formula & symmetry & theory & result \\
\hline
Ag$_3$Pd$_3$GaO$_8$ & C2/m & DFT-r2SCAN & 4d orbital population per Ag atom (occupied states) 9.7; Ag 4d-band center vs. E$_F$ (occupied states) -3.83 eV; 4d orbital population per Pd atom (occupied states) 8.1; Pd 4d-band center vs. E$_F$ (occupied states) -4.04 eV; 4s orbital population per Ga atom (occupied states) 0.5; Ga 4s-band center vs. E$_F$ (occupied states) -6.60 eV \\
SrIrGaAl$_3$ & Pmma & DFT-r2SCAN & 3p orbital population per Al atom (occupied states) 2.2; Al 3p-band center vs. E$_F$ (occupied states) -3.16 eV \\
Ca$_2$Rh$_2$Sn$_3$ & C2/m & DFT-r2SCAN & 4d orbital population per Rh atom (occupied states) 8.6; Rh 4d-band center vs. E$_F$ (occupied states) -2.46 eV; 5s orbital population per Sn atom (occupied states) 1.5; Sn 5s-band center vs. E$_F$ (occupied states) -7.83 eV; 5p orbital population per Sn atom (occupied states) 3.0; Sn 5p-band center vs. E$_F$ (occupied states) -3.19 eV \\
HfRhPt$_6$ & P4/mmm & DFT-r2SCAN & 5d orbital population per Hf atom (occupied states) 2.9; Hf 5d-band center vs. E$_F$ (occupied states) -3.89 eV; 4d orbital population per Rh atom (occupied states) 8.2; Rh 4d-band center vs. E$_F$ (occupied states) -2.39 eV; 5d orbital population per Pt atom (occupied states) 8.9; Pt 5d-band center vs. E$_F$ (occupied states) -3.58 eV \\
La8IrAg2 & C2/m & DFT-r2SCAN & 5d orbital population per La atom (occupied states) 2.3; La 5d-band center vs. E$_F$ (occupied states) -1.28 eV; 4f orbital population per La atom (occupied states) 0.1; La 4f-band center vs. E$_F$ (occupied states) -1.28 eV; 5d orbital population per Ir atom (occupied states) 7.9; Ir 5d-band center vs. E$_F$ (occupied states) -2.85 eV \\
CaNi4Ir & Cmmm & DFT-r2SCAN & 3d orbital population per Ni atom (occupied states) 8.8; Ni 3d-band center vs. E$_F$ (occupied states) -1.92 eV; 5d orbital population per Ir atom (occupied states) 8.2; Ir 5d-band center vs. E$_F$ (occupied states) -2.95 eV \\
BaMn$_2$Sn$_2$ & I4/mmm & DFT-r2SCAN & 5p orbital population per Sn atom (occupied states) 3.7; Sn 5p-band center vs. E$_F$ (occupied states) -2.35 eV \\
Bi$_2$MnSnO$_6$ & R3 & r2SCAN+U & 6s orbital population per Bi atom (occupied states) 1.8; bismuth 6s band centre (filled states only, valence band top at zero) -9.21 eV; 6p orbital population per Bi atom (occupied states) 1.4; bismuth 6p band centre (filled states only, valence band top at zero) -4.39 eV; 3d orbital population per Mn atom (occupied states) 5.2; manganese 3d band centre (filled states only, valence band top at zero) -2.29 eV \\
AlTiN$_2$ & P4/mmm & DFT-r2SCAN & 3p orbital population per Al atom (occupied states) 0.8; Al 3p-band center vs. E$_F$ (occupied states) -7.34 eV; 3d orbital population per Ti atom (occupied states) 2.5; Ti 3d-band center vs. E$_F$ (occupied states) -4.33 eV; 2p orbital population per N atom (occupied states) 4.4; N 2p-band center vs. E$_F$ (occupied states) -5.91 eV \\
Mg4Ag5Zn & P4/mmm & DFT-r2SCAN & 4d orbital population per Ag atom (occupied states) 9.9; Ag 4d-band center vs. E$_F$ (occupied states) -5.38 eV; 3d orbital population per Zn atom (occupied states) 10; Zn 3d-band center vs. E$_F$ (occupied states) -7.77 eV \\
Bi(SO$_4$)F & Pnma & DFT-r2SCAN & 2p orbital population per O atom (occupied states) 4.9; oxygen 2p band centre (filled states only, valence band top at zero) -3.05 eV; 2p orbital population per F atom (occupied states) 5.6; fluorine 2p band centre (filled states only, valence band top at zero) -2.80 eV \\
LaOs$_4$B$_4$ & P4$_2$/n & DFT-r2SCAN & 5d orbital population per La atom (occupied states) 2.1; La 5d-band center vs. E$_F$ (occupied states) -3.05 eV; 4f orbital population per La atom (occupied states) 0.2; La 4f-band center vs. E$_F$ (occupied states) -1.85 eV; 5d orbital population per Os atom (occupied states) 6.8; Os 5d-band center vs. E$_F$ (occupied states) -3.42 eV \\
NbCuP$_2$ & Pnma & DFT-r2SCAN & 4d orbital population per Nb atom (occupied states) 4.4; Nb 4d-band center vs. E$_F$ (occupied states) -3.51 eV; 3d orbital population per Cu atom (occupied states) 9.6; Cu 3d-band center vs. E$_F$ (occupied states) -3.94 eV; 3p orbital population per P atom (occupied states) 3.6; P 3p-band center vs. E$_F$ (occupied states) -4.31 eV \\
C$_{16}$H$_{18}$AuCl$_2$NO$_2$ & P-1 & r2SCAN+rVV10 & 2p orbital population per N atom (occupied states) 3.6; nitrogen 2p band centre (filled states only, valence band top at zero) -5.10 eV; 1s orbital population per H atom (occupied states) 0.7; hydrogen 1s band centre (filled states only, valence band top at zero) -5.63 eV; 5d orbital population per Au atom (occupied states) 9.1; gold 5d band centre (filled states only, valence band top at zero) -3.30 eV \\
Cs3WS4 & Pnma & r2SCAN+rVV10 & 5p orbital population per Cs atom (occupied states) 6.0; cesium 5p band centre (filled states only, valence band top at zero) -9.71 eV; 5d orbital population per W atom (occupied states) 4.7; 3p orbital population per S atom (occupied states) 4.8; sulfur 3p band centre (filled states only, valence band top at zero) -3.74 eV \\
LiPuF$_4$ & I4$_1$/a & r2SCAN+U & 6d orbital population per Pu atom (occupied states) 0.9; plutonium 6d band centre (filled states only, valence band top at zero) -6.18 eV; 5f orbital population per Pu atom (occupied states) 5.2; plutonium 5f band centre (filled states only, valence band top at zero) -0.59 eV; 2p orbital population per F atom (occupied states) 5.6; fluorine 2p band centre (filled states only, valence band top at zero) -5.43 eV \\
TmNiGe$_3$ & Cmmm & DFT-r2SCAN & 5d orbital population per Tm atom (occupied states) 2.2; Tm 5d-band center vs. E$_F$ (occupied states) -3.11 eV; 3d orbital population per Ni atom (occupied states) 8.9; Ni 3d-band center vs. E$_F$ (occupied states) -2.72 eV; 4s orbital population per Ge atom (occupied states) 1.4; Ge 4s-band center vs. E$_F$ (occupied states) -9.31 eV \\
Ca$_4$As$_2$Te & Fd-3m & r2SCAN+rVV10 & 5p orbital population per Te atom (occupied states) 5.4; tellurium 5p band centre (filled states only, valence band top at zero) -1.52 eV \\
Zr$_6$InC & R-3 & DFT-r2SCAN & 4d orbital population per Zr atom (occupied states) 3.0; Zr 4d-band center vs. E$_F$ (occupied states) -1.56 eV; 5s orbital population per In atom (occupied states) 1.2; In 5s-band center vs. E$_F$ (occupied states) -6.05 eV; 5p orbital population per In atom (occupied states) 2.7; In 5p-band center vs. E$_F$ (occupied states) -2.03 eV \\
Cs$_2$RbGaO$_3$ & C2/m & DFT-r2SCAN & 4p orbital population per Ga atom (occupied states) 0.8; gallium 4p band centre (filled states only, valence band top at zero) -2.14 eV; 2p orbital population per O atom (occupied states) 5.2; oxygen 2p band centre (filled states only, valence band top at zero) -0.95 eV \\
Ti$_2$Rh$_3$Sn & P-3m1 & DFT-r2SCAN & 5p orbital population per Sn atom (occupied states) 3.0; Sn 5p-band center vs. E$_F$ (occupied states) -4.07 eV \\
Cu2MgSbSe4 & I-42m & r2SCAN+rVV10 & 3d orbital population per Cu atom (occupied states) 9.7; Cu 3d-band center vs. E$_F$ (occupied states) -2.27 eV; 5s orbital population per Sb atom (occupied states) 1.8; Sb 5s-band center vs. E$_F$ (occupied states) -9.58 eV; 5p orbital population per Sb atom (occupied states) 2.5; 4p orbital population per Se atom (occupied states) 4.8 \\
EuCo$_9$Si$_2$ & I4$_1$/amd & DFT-r2SCAN & 5d orbital population per Eu atom (occupied states) 2.3; Eu 5d-band center vs. E$_F$ (occupied states) -2.99 eV; 4f orbital population per Eu atom (occupied states) 6.7; Eu 4f-band center vs. E$_F$ (occupied states) -0.45 eV; 3d orbital population per Co atom (occupied states) 7.8; Co 3d-band center vs. E$_F$ (occupied states) -2.54 eV \\
C15H13Br2ClN2O3 & P-1 & r2SCAN+rVV10 & 2p orbital population per C atom (occupied states) 2.7; carbon 2p band centre (filled states only, valence band top at zero) -5.27 eV; 1s orbital population per H atom (occupied states) 0.6; hydrogen 1s band centre (filled states only, valence band top at zero) -6.15 eV; 2p orbital population per O atom (occupied states) 4.6; oxygen 2p band centre (filled states only, valence band top at zero) -4.22 eV \\
Tl$_2$HgSnBr$_4$ & C2/m & r2SCAN+rVV10 & 6s orbital population per Tl atom (occupied states) 2.0; thallium 6s band centre (filled states only, valence band top at zero) -4.21 eV; 6p orbital population per Tl atom (occupied states) 1.0; 5d orbital population per Hg atom (occupied states) 10; mercury 5d band centre (filled states only, valence band top at zero) -5.41 eV; 5s orbital population per Sn atom (occupied states) 2.0 \\
CsNaGa$_2$H$_8$ & R-3 & DFT-r2SCAN & 1s orbital population per H atom (occupied states) 1.2; hydrogen 1s band centre (filled states only, valence band top at zero) -1.31 eV \\
Tl2BaNp3O12 & C2/m & r2SCAN+U & 6d orbital population per Np atom (occupied states) 1.7; neptunium 6d band centre (filled states only, valence band top at zero) -3.59 eV; 5f orbital population per Np atom (occupied states) 3.5; neptunium 5f band centre (filled states only, valence band top at zero) -2.15 eV; 2p orbital population per O atom (occupied states) 4.5; oxygen 2p band centre (filled states only, valence band top at zero) -2.46 eV \\
RuPS & P2$_1$ & DFT-r2SCAN & 4d orbital population per Ru atom (occupied states) 7.2; ruthenium 4d band centre (filled states only, valence band top at zero) -2.56 eV; 3p orbital population per P atom (occupied states) 3.3; phosphorus 3p band centre (filled states only, valence band top at zero) -3.71 eV; 3p orbital population per S atom (occupied states) 4.3; sulfur 3p band centre (filled states only, valence band top at zero) -4.54 eV \\
LaBiSb$_2$ & P4/mmm & r2SCAN+rVV10 & 5d orbital population per La atom (occupied states) 2.1; 4f orbital population per La atom (occupied states) 0.3; La 4f-band center vs. E$_F$ (occupied states) -1.21 eV; 6s orbital population per Bi atom (occupied states) 1.8; Bi 6s-band center vs. E$_F$ (occupied states) -11.00 eV; 6p orbital population per Bi atom (occupied states) 3.0 \\
CaRh$_2$Zn$_4$ & P4$_2$/mnm & DFT-r2SCAN & 4d orbital population per Rh atom (occupied states) 9.0; Rh 4d-band center vs. E$_F$ (occupied states) -1.98 eV; 3d orbital population per Zn atom (occupied states) 10; Zn 3d-band center vs. E$_F$ (occupied states) -7.29 eV \\
LiPdGaF$_6$ & P-31c & DFT-r2SCAN & 2p orbital population per F atom (occupied states) 5.6; fluorine 2p band centre (filled states only, valence band top at zero) -3.34 eV \\
Y6RuIn3 & P21/m & DFT-r2SCAN & 5p orbital population per In atom (occupied states) 2.3; In 5p-band center vs. E$_F$ (occupied states) -1.96 eV \\